Calculated properties

Formula & Space group & Method & Result \\
\hline
V2Nb2C3 & C2/m & r2SCAN meta-GGA & volume of the unit cell (14 atoms) 156.5 Å³ \\
monoclinic Al$_3$Cd$_3$SbAs$_2$Se$_3$ & Cm & r²SCAN-L & unit-cell volume (24 atoms) 639.9 Å³ \\